BaSrZr2O6 in P4/mmm, no. 123 by PBEsol → unit cell volume 143.7 Å³, number of formula units Z 1
chalcopyrite BeSiAs2 by r2SCAN → unit cell volume (16 atoms) 302.9 Å³